DFT results

- Ag2LiSn (No. 194): r2SCAN meta-GGA total magnetic moment 0.00 μB per formula unit
- Fe10CoNi (P-1): HSE06 hybrid DFT (remark: another spin order may be lower) total magnetic moment 31.63 μB per formula unit
- BeCuP (No. 129): HSEsol total magnetic moment 0.00 μB per formula unit
- Mg4N6Ti3 (No. 146): r2SCAN meta-GGA total magnetic moment 0.00 μB per formula unit